{"compound": "Ba1 Hf4 Lu2 S12", "space_group": "C2/m", "method": "r2SCAN with spin-orbit coupling", "valence-band-edge spin splitting calculated with r²SCAN [meV]": 0.000, "linear-in-k spin-splitting parameter of the valence band edge from r²SCAN [eV Å]": 0.00, "Rashba character of the spin texture around the valence band maximum in r²SCAN [%]": 0.00, "conduction-band-edge spin splitting calculated with r²SCAN [meV]": 0.000, "r2SCAN k-linear spin-splitting coefficient at the CBM [eV Å]": 0.00}